First-principles data

With r2SCAN+U, we obtain for MnFe2O3 [P-4m2] a formation energy per atom of -1.55 eV per atom.

Experimentally, RbBrCl2 (phase not stated) has a formation enthalpy of -116.2 kcal/mol (298 K). With r²SCAN, we obtain for RbBrCl2 [I4/mcm, No. 140] a formation energy per atom of -1.20 eV per atom.

With PBE, we obtain for PrPt3B [P4mm] a formation energy per atom of -0.85 eV per atom.

Calculations on Ru3TaAl2 [P4/mmm, No. 123] with vdW-DF-cx yield a formation energy per atom of -0.64 eV per atom.

Calculations on K3InBr4 [R3m] with r2SCAN+rVV10 yield a formation energy per atom of -1.66 eV per atom.

With r²SCAN, we obtain for CoNaKN [Pmmm, No. 47] a formation energy per atom of -0.07 eV per atom.

Calculations on V2CrCl6 [Pc, No. 7] with r2SCAN+U+rVV10 yield a formation energy per atom of -1.47 eV per atom.

Calculations on TiYSi [P4/nmm, No. 129] (no spin) with r2SCAN+D4 yield a formation energy per atom of -0.72 eV per atom.

With r2SCAN+U, we obtain for CoRbO2 [Pna2_1, No. 33] a formation energy per atom of -1.39 eV per atom.

Calculations on AuGaS2 [P-6m2] with PBE+D3(BJ) yield a formation energy per atom of -0.17 eV per atom.

In experiments on Na2TeO3 (P21/c), the formation enthalpy is -1003 kJ/mol, or -1.733 eV/atom. Calculations on Na2TeO3 [Cmc2_1, No. 36] with r²SCAN yield a formation energy per atom of -1.55 eV per atom.

Calculations on RbXeBr3 [P2_13, No. 198] with r2SCAN+rVV10 yield a formation energy per atom of -0.74 eV per atom.

When MoS2 (2H, P63/mmc) is measured, the formation enthalpy is -276.14 kJ/mol (298 K). With r2SCAN+rVV10, we obtain for 1T'''-MoS2 [P31m] a formation energy per atom of -0.80 eV per atom.

With r²SCAN, we obtain for PtRhGe [Pnma, No. 62] a formation energy per atom of -0.44 eV per atom.

Calculations on AgLa2H2 [I4/mmm, No. 139] with r2SCAN+D3 yield a formation energy per atom of -0.52 eV per atom.

With PET-OMAD-S (machine-learned potential), we obtain for BiMg3Sb [C2/m, No. 12] a formation energy per atom of -0.31 eV per atom.